First-principles data

Calculations on SnGe3S4 (space group Pm) with r2SCAN + SOC (remark: The undoped crystal's own electrons and holes change the coefficient by 10 μV/K or more up to 10¹⁸ per cm³ at 900 K, and the second set's often at heavier doping and lower temperature too. Those values hang on the gap, and on giving electrons and holes the same relaxation time. r2SCAN usually makes a gap too narrow. HSE06 gives these bands a gap of 1.45 eV) yield a Seebeck coefficient α at 600 K without doping of -296 μV/K and a Seebeck coefficient α at 900 K without doping of -259 μV/K.

Calculations on hexagonal Ti(10-11) grown on tetragonal AgAuF$_4$(100) with r2SCAN+rVV10 yield a minimum distance across the interface d$_{min}$ of 1.84 Å and an interface dipole of -1.84 eV.